formula & space group & method & absorption of a small sphere in water (400 to 700 nm) [μm²/μm³] & absorption of a small sphere in water (700 to 1350 nm) [μm²/μm³] \\
\hline
SrY(BO3)2 & R-3 & r2SCAN & 3.0 & 11 \\